Calculated properties

PBEsol gives Sn₃PbSSe₂Te (Pmm2) a conventional cell volume of 218.5 Å³ and a number of formula units Z of 1.

MACE-MPA-0 (machine-learned potential) predicts that ZrSc3Co8Al4 (Pm-3m) has a conventional cell volume of 216.9 Å³ and a number of atoms in the cell of 16.

PBE gives marcasite-type FeSe₂ (remark: doubtful) a conventional cell volume (6 atoms) of 99.75 Å³.

r2SCAN+rVV10 gives CsSr₂InCl₆ (R3) a conventional cell volume (hexagonal axes) of 1021 Å³ and a number of atoms in the cell of 30.

r2SCAN+rVV10 predicts that BaO₂ (Pnma) has a conventional cell volume (Z = 4) of 196.1 Å³ and a volume per atom of 16.34 Å³.

PBEsol gives Ti₃Nb₃Al₂C₄ (P3̄m1) a conventional cell volume (Z = 1) of 153.5 Å³.

SevenNet-l3i5 (machine-learned potential) gives Ca₆SiGeO₂ (Fm3̄m) a conventional cell volume of 848.3 Å³ and a number of atoms in the cell of 40.

PBEsol gives Cu₂HfSSe₂ (C2/m) a conventional cell volume (24 atoms) of 467.4 Å³.

MACE-MPA-0 (machine-learned potential) predicts that Hf₄NbZn₅ (P4/mmm) has a conventional cell volume (10 atoms) of 175.3 Å³.

r2SCAN gives Sr₂TaNbN₂O₄ (P4cc) a conventional cell volume (20 atoms) of 266.7 Å³.

r2SCAN gives GaVO₄ (P4₂/nmc) a conventional cell volume (Z = 8) of 537.1 Å³.

r2SCAN gives ZrNb₃Mn₄Si₄ (Pm) a conventional cell volume (Z = 1) of 176.4 Å³.

PBE predicts that double perovskite La₂NiPtO₆ has a conventional cell volume (20 atoms) of 254.8 Å³ and a volume per atom of 12.74 Å³.

r2SCAN predicts that CrB-type CaSi has a conventional cell volume of 189.6 Å³, a number of atoms in the cell of 8 and a volume per atom of 23.70 Å³.

r2SCAN predicts that NeBe₃AlF₉ (R32) has a conventional cell volume (hexagonal axes, Z = 3) of 593.5 Å³.

r2SCAN+rVV10 gives K₂TiBr₄F₂ (C2/m) a conventional cell volume of 450.7 Å³ and a number of atoms in the cell of 18.

r2SCAN predicts that PbPdSi(P₂O₇)₂ (P2₁/m) has a conventional cell volume (Z = 2) of 502.7 Å³.

SOGGA gives Sc₄In₂O (I4/mmm) a conventional cell volume of 277.4 Å³, a number of formula units Z of 2 and a volume per atom of 19.82 Å³.

r2SCAN gives Fr₂NaCrH₆ (P3̄m1) a conventional cell volume (10 atoms) of 202.5 Å³.

PBEsol predicts that Bi4S3Te3 (Cm) has a conventional cell volume of 582.1 Å³ and a number of atoms in the cell of 20.

LDA predicts that PtCu3 (Pm-3m) has a conventional cell volume (Z = 1) of 48.07 Å³.

r2SCAN predicts that CsLu7S11 (Cmce) has a conventional cell volume of 3835 Å³, a number of atoms in the cell of 152 and a volume per atom of 25.23 Å³.

PET-OMat-S (machine-learned potential) predicts that CsCl-type ZrCu has a conventional cell volume of 34.80 Å³ and a number of atoms in the cell of 2.

PET-OMat-S (machine-learned potential) predicts that Mo₅S₆ (P3̄1c) has a conventional cell volume (22 atoms) of 340.1 Å³ and a volume per atom of 15.46 Å³.

r2SCAN+rVV10 gives Hf₄Pt₃Co (Pm) a conventional cell volume of 142.0 Å³ and a number of formula units Z of 1.

PET-MAD-S 1.6 (machine-learned potential) predicts that ideal beta-cristobalite GeO₂ (Fd3̄m) has a conventional cell volume (Z = 8) of 494.9 Å³.

r2SCAN predicts that NaTl₂ (Fd3̄m) has a conventional cell volume of 753.8 Å³ and a number of formula units Z of 8.

HSE06 predicts that half-Heusler NbRuSb (F-43m) has a conventional cell volume (12 atoms) of 229.8 Å³ and a volume per atom of 19.15 Å³.

PBEsol predicts that InGaBi₂ (P4̄m2) has a conventional cell volume (4 atoms) of 139.3 Å³ and a volume per atom of 34.83 Å³.

r2SCAN predicts that RuCo (Cmmm) (remark: doubtful: it relaxed to a cell whose proportions differ from the given one's by over 8%) has a conventional cell volume of 52.45 Å³ and a number of atoms in the cell of 4.

r2SCAN+rVV10 predicts that HfZrS3Se (P3m1) has a conventional cell volume of 139.4 Å³, a number of atoms in the cell of 6 and a volume per atom of 23.23 Å³.

PET-OMat-S (machine-learned potential) predicts that Ce₃Sn (Pm3̄m) has a conventional cell volume of 110.5 Å³ and a number of formula units Z of 1.